SrYF5 (C2/c), S on F's site, site 4e at 0 0.88 0.25 by r²SCAN with HSE06 band edges (remark: further charges may be stable) -> transition level ε(1+/3+) measured from the VBM 2.82 eV, transition level ε(1+/3+) measured down from the CBM 6.67 eV, transition level ε(0/1+) measured from the VBM 3.78 eV, transition level ε(0/1+) measured down from the CBM 5.71 eV, transition level ε(1−/0) measured from the VBM 4.45 eV, transition level ε(1−/0) measured down from the CBM 5.03 eV
Ag2GeS3 (#36), Ge-on-S antisite, on the 4a site, fractional coordinates 0, 0.36, 0.83 by r²SCAN with HSE06 band edges -> transition level ε(1−/0) measured from the VBM 1.19 eV, transition level ε(1−/0) measured down from the CBM 0.45 eV
ZnRh2O4 (zinc rhodium oxide) (#227), substitutional Al on the Zn site by DD-RSH-CAM (remark: further charges may be stable) -> transition level ε(0/1+) measured from the VBM 3.07 eV, transition level ε(0/1+) measured down from the CBM 0.62 eV
Ba2HfO4 (I4/mmm), Mn on Hf's site by HSE06 -> transition level ε(0/1+) measured from the VBM 0.20 eV, transition level ε(0/1+) measured down from the CBM 4.65 eV, transition level ε(1−/0) measured from the VBM 2.04 eV, transition level ε(1−/0) measured down from the CBM 2.82 eV, transition level ε(2−/1−) measured from the VBM 3.17 eV, transition level ε(2−/1−) measured down from the CBM 1.68 eV
GaAlO3 (Pna21), Ga vacancy, site 4a at 0.18 0.84 0.19 by HSE06 -> transition level ε(2−/1−) measured from the VBM 1.66 eV, transition level ε(2−/1−) measured down from the CBM 3.63 eV, transition level ε(3−/2−) measured from the VBM 2.43 eV, transition level ε(3−/2−) measured down from the CBM 2.85 eV
InGeTe3 (R-3), interstitial H by r²SCAN+rVV10 with HSE06 band edges -> transition level ε(1−/1+) measured from the VBM 0.89 eV, transition level ε(1−/1+) measured down from the CBM 0.26 eV
Cu3PSe4 (I-42m), Mg on Cu's site, site 2a at 0 0 0 by r²SCAN with HSE06 band edges (remark: further charges may be stable) -> transition level ε(0/1+) measured from the VBM 0.93 eV, transition level ε(0/1+) measured down from the CBM 0.02 eV
CdZnSe2 (cadmium zinc selenide) (#160), substitutional Nd on the Cd site by HSE06 (remark: 4f levels left out) -> transition level ε(0/1+) measured from the VBM 1.71 eV, transition level ε(0/1+) measured down from the CBM 0.02 eV
Ag2Al2STe3 (#5), Te vacancy defect, on the 2a site, fractional coordinates 0, 0.7, 0 by DD-RSH-CAM -> transition level ε(0/2+) measured from the VBM 0.83 eV, transition level ε(0/2+) measured down from the CBM 1.71 eV, transition level ε(1−/0) measured from the VBM 1.65 eV, transition level ε(1−/0) measured down from the CBM 0.88 eV, transition level ε(2−/1−) measured from the VBM 1.91 eV, transition level ε(2−/1−) measured down from the CBM 0.63 eV
In2Se4Te (#87), Se self-interstitial by r²SCAN+rVV10 with HSE06 band edges -> transition level ε(1+/2+) measured from the VBM 0.58 eV, transition level ε(1+/2+) measured down from the CBM 1.48 eV, transition level ε(0/1+) measured from the VBM 0.58 eV, transition level ε(0/1+) measured down from the CBM 1.47 eV, transition level ε(2−/0) measured from the VBM 1.72 eV, transition level ε(2−/0) measured down from the CBM 0.33 eV
Zn2SnSe4 (zinc tin selenide) (#82), Sn self-interstitial by r²SCAN+rVV10 with HSE06 band edges (remark: further charges may be stable) -> transition level ε(3+/4+) measured from the VBM 0.19 eV, transition level ε(3+/4+) measured down from the CBM 1.58 eV, transition level ε(0/2+) measured from the VBM 1.25 eV, transition level ε(0/2+) measured down from the CBM 0.52 eV
chalcopyrite P2SiZn (#122), P-on-Zn antisite by DD-RSH-CAM -> transition level ε(2+/3+) measured from the VBM 0.22 eV, transition level ε(2+/3+) measured down from the CBM 1.81 eV, transition level ε(1+/2+) measured from the VBM 0.58 eV, transition level ε(1+/2+) measured down from the CBM 1.45 eV, transition level ε(0/1+) measured from the VBM 1.39 eV, transition level ε(0/1+) measured down from the CBM 0.64 eV